Task: estimate the r2SCAN+U result for monoclinic O6 Ti1 V1 Y2 (space group P2$_1$/c).
Answer: Curie Weiss temperature -2.5 K

Task: estimate the r²SCAN result for monoclinic Ag2 Cr2 Ge1 S6 (space group C2/m).
Answer: Curie Weiss temperature -107 K, fastest magnon speed 14 km/s and slowest magnon speed 3.5 km/s

Q: What does r2SCAN+U+rVV10 give for monoclinic Fe1 I4 Rb2 (space group P2$_1$)?
A: The Curie Weiss temperature is -6.6 K.

Task: estimate the r²SCAN result for ZnRuO4 (space group P2/c).
Answer: Curie Weiss temperature -199 K

Task: estimate the r2SCAN+U result for orthorhombic CoNb$_2$O$_6$ (cobalt(II) niobate) (space group Pbcn).
Answer: Curie Weiss temperature 7.9 K

Task: estimate the r²SCAN result for Ti2PdCu (space group Pmmm).
Answer: Curie Weiss temperature 295 K

Q: What does r2SCAN+U+rVV10 give for orthorhombic Cs$_2$CuBr$_4$ (dicesium tetrabromocuprate) (space group Pnma)?
A: The Curie Weiss temperature is -10 K.

Task: estimate the r2SCAN+rVV10 result for C4H7CuNO5 (space group P21/c).
Answer: Curie Weiss temperature -1.8 K

Q: What does r2SCAN+U+rVV10 give for monoclinic Ag2 Cl7 Fe2 (space group P2$_1$)?
A: The Curie Weiss temperature is -111 K.

Task: estimate the r2SCAN+U+rVV10 result for C14H28CoNa2O20 (space group P-1).
Answer: Curie Weiss temperature -1.4 K

Task: estimate the r²SCAN result for Cr4RuIr3 (space group I4/mmm).
Answer: Curie Weiss temperature -741 K

Q: What does r²SCAN give for cubic Cl15 Os1 Zr6 (space group Im$\bar{3}$m)?
A: The Curie Weiss temperature is 30 K.